Simulation summary

| formula | symmetry | functional | theoretical least direct gap [eV] |
|---|---|---|---|
| BaOs2F12 | P-1, #2 | HSE | 3.69 |